Simulation summary

MnFe5Ni6 (#123) was studied in PBEsol, where its unit cell volume (12 atoms) equals 128.5 Å³.

Within HSE06+D3(BJ), C13H9NSe (#19) is found to have a unit cell volume of 1012 Å³ and a number of atoms in the cell of 96.

Ca2Mg10Al3Ga (#5) was studied in HSE03, where its volume of the unit cell equals 764.1 Å³ and its number of formula units Z equals 2.

MgZn2PAs (P3m1) was studied in PET-MAD-S 1.6 (machine-learned potential), where its volume of the conventional unit cell equals 91.05 Å³ and its number of formula units Z equals 1.

Within r2SCAN, In2MoO3 (#2) is found to have a unit cell volume of 412.6 Å³ and a number of formula units Z of 4.

Within PBE, NbBr5 (#2) is found to have a conventional cell volume of 491.2 Å³ and a number of atoms in the cell of 12.

MnPd2Ni (P4/mmm) was studied in PBEsol (remark: not the ground state), where its volume of the unit cell equals 53.67 Å³ and its number of formula units Z equals 1.

Within r²SCAN+D4, Tb4GaSbS9 (#41) is found to have a unit cell volume of 2626 Å³ and a number of atoms in the cell of 120.

Within HSE06, LuMoO4I (#12) is found to have a unit cell volume of 529.9 Å³, a number of atoms in the cell of 28 and a volume per atom of 18.93 Å³.

Cu2O (#224) was studied in PBEsol+U, where its unit cell volume equals 74.34 Å³ and its number of atoms in the cell equals 6.

Within PET-MAD-S 1.6 (machine-learned potential), Ba7Sb3N2 (#139) is found to have a conventional cell volume (Z = 2) of 845.9 Å³ and a volume per atom of 35.25 Å³.

Na5Ba2Sb3 (I4/mmm) was studied in r2SCAN, where its volume of the conventional unit cell equals 633.6 Å³ and its number of formula units Z equals 2.

Within OFR2, ZrIr7 (#225) is found to have a unit-cell volume (Z = 4) of 470.3 Å³.

Ba2BiCuS5 (#36) was studied in r²SCAN+rVV10, where its conventional cell volume (Z = 4) equals 935.3 Å³ and its volume per atom equals 25.98 Å³.

Within CHGNet 0.3.0 (machine-learned potential), mäkinenite (NiSe) is found to have a conventional cell volume (hexagonal axes) of 290.3 Å³, a number of formula units Z of 9 and a volume per atom of 16.13 Å³.

CaCdBr4 (P2/m) was studied in r²SCAN+D4, where its cell volume V equals 186.1 Å³ and its number of atoms in the cell equals 6.